First-principles data

* TlNdMgCl6 (space group P-31c): r²SCAN+rVV10 n-type DOS effective mass 2.1 m_e, effective DOS Nc (T = 300 K) 7.4e+19 per cm³, energy difference between the first and second conduction bands 0.00 eV, hole effective mass mp* 0.97 m_e, mh* (DOS) 0.92 m_e, effective density of states in the valence band at 300 K 2.2e+19 per cm³
* Zn₂MnO₄ (space group P4₃22), temperature: 600 K: r²SCAN+U median phonon MFP for thermal transport 68 nm, median group speed of heat-conducting phonon modes 3.5 km/s, median lifetime of the phonons responsible for heat conduction 17 ps
* rock-salt NaBr (space group Fm-3m): vdW-DF-cx shear modulus of a randomly oriented polycrystal 12.6 GPa, aggregate Young's modulus 31.4 GPa, ν_iso 0.245, elastic constant C11 46.0 GPa, elastic constant C12 7.7 GPa, elastic constant C13 7.7 GPa; vs observed: shear modulus 11.6 GPa, Young's modulus 30 GPa (polycrystal, 298 K), Poisson's ratio 0.26, C11 40.2 GPa (single crystal, 298 K), C12 9.7 GPa (rock-salt, single crystal, 293 K)
* Ba₂SnSbO₆ (space group Fm-3m): MACE-MPA-0 (machine-learned potential) G_Hill 78.27 GPa, E_VRH 191.9 GPa, elastic constant C11 223.5 GPa, elastic constant C12 63.49 GPa, elastic constant C44 77.13 GPa, polycrystalline Poisson's ratio ν (Hill average) 0.226
* MgAsSe₃ (space group R-3): HSE06 hybrid DFT theoretical lowest direct bandgap 2.41 eV, theoretical band-gap energy (incl. SOC) 2.30 eV
* Cu2C4N2H3SCl (space group P-1): r²SCAN+rVV10 shifted to the HSE06 gap theoretical offset of the absorption onset above the band gap 0.05 eV, direct absorption onset at α = 10 μm⁻¹ 2.45 eV, direct-transition absorption coefficient α(589 nm) 0.00 per μm, ideal solar conversion efficiency of a 0.5 micron thick PV cell without phonon-assisted absorption 16.8 %
* In₂B₃P₅ (space group Imm2), lattice fixed to that of Ga₂B₃P₅: r2SCAN meta-GGA nearest-neighbor distance averaged over all atoms 2.017 Å, average of the 4 shortest interatomic distances from the In site 2.407 Å
* Ba₂SrNa (space group F-43m), lattice fixed to that of Ba₂SrCa: WC electronic DOS in a window of about ±0.2 eV centered on the Fermi energy 1.520 states/eV per atom
* Mn₉Co₄Po₃ (space group Cmmm): r2SCAN meta-GGA (remark: the magnetic order is undecided) maximum atomic magnetic moment μ_max 4.45 μB, μ_0M_s 0.00 T, absolute spin polarisation at the Fermi level 0.00 %, energy advantage of parallel spin alignment over the best alternative arrangement -89 meV per magnetic atom
* GaAlSbAs (space group Pmm2): TASK lowest photon energy hν with α ≥ 10 μm⁻¹ 2.463 eV, reflectivity at 589 nm 30.21 %, n(589 nm) 3.430, optical extinction coefficient at a wavelength of 589 nm 0.190, n(193 nm) 1.552, optical extinction coefficient at a wavelength of 193 nm 2.697
* C2H5ClCuO4 (space group P21/c): r²SCAN+rVV10 magnetic moment per atom 0.08 Bohr magnetons per atom
* CoInGa2O6 (space group C2/c): r²SCAN+U effective mass of holes at 17° to the ab-plane normal 2.5 m_e, hole eff. mass (b direction) 4.6 m_e, hole effective mass mh* at 17° from [100] 6.5 m_e